We ran r2SCAN meta-GGA on a (202̄1)-oriented surface of Mn₂CoAs₃ in P6₃/mmc, #194 and found that its surface energy γ is 1.07 J/m^2.
When a (010)-oriented surface of Mg₃TeSe₂ in Cmc2₁, #36 is calculated with r2SCAN meta-GGA, the surface energy γ is 0.44 J/m^2.
We ran r2SCAN meta-GGA on a (102)-oriented surface of CeCo₂Ge₂ in I4/mmm, #139 and found that its surface energy γ is 1.51 J/m^2.
When a (011̄2)-oriented surface of LiPaO₃ in R3c, #161 is calculated with r2SCAN meta-GGA (remark: perhaps lowered by a distortion), the surface energy γ is 0.98 J/m^2.
We ran r2SCAN meta-GGA on a (100)-oriented surface of LaFe₂AsN in Cmcm, #63 (top layer LaFe₂AsN, then LaFe₂AsN) and found that its surface energy γ is 1.34 J/m^2.
When a (112̄0)-oriented surface of Cr₂B₉P₁₃ in P3m1, #156 (treated as non-magnetic) is calculated with r2SCAN meta-GGA, the surface energy γ is 2.04 J/m^2.
We ran PET-OMat-S (machine-learned potential) on a (112̄0)-oriented surface of ScTlGeCl₆ in P312, #149 (13.4 Å thick) and found that its surface energy γ is 0.12 J/m^2.
When a (0001)-oriented surface of alpha-titanium aluminum carbide 312 is calculated with r2SCAN+rVV10, the surface energy γ is 2.31 J/m^2.
When a (101)-oriented surface of Co₅Si in P4/mmm, #123 (7.4 Å thick) is calculated with PET-OMat-S (machine-learned potential), the surface energy γ is 2.29 J/m^2.
When the (001) surface of Ce2NiGa10 in I4/mmm is calculated with r2SCAN meta-GGA, the surface energy γ is 1.13 J/m^2.
We ran r2SCAN+rVV10 on a (110)-oriented surface of perovskite ThTaN₃ (remark: perhaps lowered by a distortion) and found that its surface energy γ is 2.21 J/m^2.
We ran r2SCAN meta-GGA on a (101)-oriented surface of LiSc₄Ge₄ in Pnma, #62 and found that its surface energy γ is 1.24 J/m^2.
We ran r2SCAN meta-GGA on a (011̄2)-oriented surface of Nb₃Mo₃SnGe in R3, #146 and found that its surface energy γ is 2.44 J/m^2.
When a (120)-oriented surface of ScRuGa₂ in P2₁/m, #11 is calculated with r2SCAN meta-GGA, the surface energy γ is 1.42 J/m^2.
We ran r2SCAN meta-GGA on a (011̄2)-oriented surface of InAlO₃ in R3c, #161 (remark: may be polar) and found that its surface energy γ is 1.68 J/m^2.
When a (210)-oriented surface of potassium aurate in Pmmm, #47 is calculated with r2SCAN meta-GGA, the surface energy γ is 0.32 J/m^2.